Calculated properties

Task: estimate the r2SCAN+rVV10 result for C9H3FMn2O6 (space group C2/c).
Answer: energy above the ground-state hull 166 meV/atom, E_coh 5.73 eV/atom and crystal density 2.36 g cm⁻³